Task: estimate the revPBE+D3 result for elemental erbium (P63/mmc, hexagonal) (remark: 4f moments left out).
Answer: spin moment of Er 0.00 μB
When it is measured, the ordered moment is 9 μB (hcp, for Er, neutron diffraction).